First-principles data

| formula | space group | case | functional | remark | surface formation energy [J/m2] |
|---|---|---|---|---|---|
| C49 ZrSi₂(0 0 1) surface | - | d_slab = 9.2 Å | LDA | doubtful: it includes the strain energy of another functional's geometry | 1.86 |
| Cr2 In1(1 0 1) surface | I4/mmm | d_slab = 8.6 Å | PET-OMat-S (machine-learned potential) | - | 1.47 |